Computed values

Crystal  Space group  Case  Theory  Lowest ω_opt(Γ) (< 0 if imaginary) [cm^-1]
Sn3SiGe4  Cm  at 0.5 GPa  PET-OMAD-S (machine-learned potential)  26.83
ZrSi2  Cmcm, #63  -3% biaxial strain in the (001) plane  HISS  163.8